Computed values

formula  space group  method  remark  result
In2PSb  #156  SevenNet-0 (machine-learned potential)  -  unit-cell volume 125.7 Å³; number of formula units Z 1; volume per atom 31.42 Å³
Cu2B2S2TeSe  #5  HSE03+SOC  -  unit-cell volume (16 atoms) 265.9 Å³
Ba2MnTiO6  #166  r2SCAN  -  unit-cell volume (hexagonal axes, Z = 6) 778.2 Å³
Zr3Mo3C2N4  #156  PET-MAD-S 1.6 (machine-learned potential)  -  unit-cell volume (Z = 1) 138.1 Å³
C10H8BI2N2  #2  BEEF-vdW  -  unit-cell volume 668.8 Å³; number of atoms in the cell 46
Pd3Sb  #139  r2SCAN  -  unit-cell volume 129.8 Å³; number of atoms in the cell 8
BaZnBi3  #31  r2SCAN+rVV10  -  unit-cell volume (Z = 2) 321.9 Å³
VMnFeMg  #131  r2SCAN  doubtful  unit-cell volume (8 atoms) 119.2 Å³